At the r2SCAN+rVV10 level, C14H13N3O2 (P-1) shows a volume of the unit cell of 604.8 Å³ and a number of formula units Z of 2.
At the PET-OMat-S (machine-learned potential) level, Pd3Ni2Ir (Amm2, no. 38) shows a unit cell volume (Z = 2) of 165.6 Å³.
According to MACE-MPA-0 (machine-learned potential), CsCl-type CoSi (Pm-3m) has a volume of the conventional unit cell (Z = 1) of 20.81 Å³.
At the DFT (PBEsol) level, SiC (C2/m, no. 12) shows a unit-cell volume of 171.8 Å³ and a number of atoms in the cell of 16.
According to MACE-MPA-0+D3(BJ) (machine-learned potential), Au2Cs3I (P4/mmm, no. 123) has a unit cell volume (Z = 1) of 242.8 Å³.
According to hybrid DFT (HSE06), CsCl-type MgLa has a unit-cell volume of 63.02 Å³, a number of atoms in the cell of 2 and a volume per atom of 31.51 Å³.
According to DFT (PBEsol), GaMnInH6 (P312, no. 149) (remark: doubtful) has a unit cell volume of 86.56 Å³ and a number of atoms in the cell of 9.
According to MACE-MPA-0 (machine-learned potential), Zn4MgS4Se (R3m, no. 160) has a cell volume V (hexagonal axes) of 645.2 Å³ and a number of atoms in the cell of 30.
At the DFT (PBE) level, VTi2H6 (P-3m1, no. 164) shows a cell volume V of 61.74 Å³ and a number of atoms in the cell of 9.
At the DFT (PBEsol) level, GaYSe2 (R3m, no. 160) shows a unit cell volume (hexagonal axes) of 297.5 Å³, a number of formula units Z of 3 and a volume per atom of 24.80 Å³.
At the DFT (r2SCAN) level, SnPd4 (I4/m, no. 87) shows a cell volume of 157.6 Å³, a number of formula units Z of 2 and a volume per atom of 15.76 Å³.
According to SevenNet-0 (machine-learned potential), Hg4Mg2S3Se3 (P2/m, no. 10) has a unit-cell volume of 272.5 Å³, a number of formula units Z of 1 and a volume per atom of 22.71 Å³.
At the r2SCAN+D4 level, CdC2O4 (P21/c) shows a unit cell volume (14 atoms) of 161.8 Å³ and a volume per atom of 11.56 Å³.
According to DFT (r2SCAN), Al14Mg3O24 (P-3m1, no. 164) has a cell volume V (Z = 1) of 384.2 Å³.
At the GFN1-xTB (tight binding) level, Ga4ZnCdO8 (F-43m, no. 216) shows a unit-cell volume of 665.6 Å³, a number of formula units Z of 4 and a volume per atom of 11.89 Å³.
According to DFT (r2SCAN), SnCo2Mg2Ge (P4/nmm, no. 129) has a unit cell volume of 204.0 Å³, a number of formula units Z of 2 and a volume per atom of 17.00 Å³.
At the PET-MAD-S 1.6 (machine-learned potential) level, Au3Na2 (Immm, no. 71) shows a unit-cell volume (10 atoms) of 225.3 Å³.
According to DFT (r2SCAN), SnZnLu (P63/mmc, no. 194) has a cell volume (Z = 2) of 127.1 Å³.
At the DFT (PBEsol) level, Sc3O (P6322, no. 182) shows a unit cell volume of 138.2 Å³, a number of formula units Z of 2 and a volume per atom of 17.27 Å³.
At the r2SCAN+rVV10 level, NaI2 (C2/c) shows a volume of the conventional unit cell of 440.6 Å³, a number of atoms in the cell of 12 and a volume per atom of 36.72 Å³.
At the PET-OMat-S (machine-learned potential) level, Nb3TaCN (Cm, no. 8) shows a conventional cell volume (Z = 2) of 169.6 Å³.
According to DFT (r2SCAN), Zn3Mg2Ca (P63/mmc, no. 194) has a volume of the unit cell of 239.6 Å³ and a number of atoms in the cell of 12.
At the DFT (r2SCAN) level, Ti2Hf5Sc2N10 (Cmcm, no. 63) shows a cell volume of 845.9 Å³ and a number of formula units Z of 4.
At the DFT (PBE) level, Sn2KBr5 (I4/mcm, no. 140) shows a unit cell volume of 1077 Å³ and a number of formula units Z of 4.
According to DFT (r2SCAN), Ir9Ca2B6 (R-3m, no. 166) has a conventional cell volume (hexagonal axes) of 704.8 Å³ and a number of atoms in the cell of 51.
According to DFT (PBEsol), SnAu (I4/mmm, no. 139) has a volume of the unit cell of 181.7 Å³, a number of atoms in the cell of 8 and a volume per atom of 22.71 Å³.
According to DFT (PBEsol), B4AsP3 (Cm, no. 8) has a volume of the unit cell (16 atoms) of 192.3 Å³.
According to r2SCAN+U, V3MgO6 (P1, no. 1) has a unit cell volume (10 atoms) of 112.1 Å³.
At the DFT (r2SCAN) level, MnZrBa2O6 (Fm-3m, no. 225) (remark: not the ground state) shows a volume of the conventional unit cell of 526.5 Å³ and a number of formula units Z of 4.
According to optB86b-vdW, NbBr4 (C2/m, no. 12) has a unit cell volume of 573.4 Å³ and a number of atoms in the cell of 20.
At the DFT (r2SCAN) level, GaTi2GeC (P21/m, no. 11) shows a unit cell volume of 146.4 Å³ and a number of formula units Z of 2.
At the DFT (r2SCAN) level, TaLiO3 (Pm-3m, no. 221) shows a conventional cell volume of 60.69 Å³, a number of atoms in the cell of 5 and a volume per atom of 12.14 Å³.